DFT results

Mn4ZnSiC2 (P-6m2, No. 187) was studied in r²SCAN, where its ρλ product along the least favorable axis equals 122 ×10⁻¹⁶ Ω m². Within DD-r2SCANH, YAgSn2S4 (P2/m, No. 10) (uniaxially strained by -2% along [001]) is found to have a calculated VBM–CBM gap of 1.05 eV.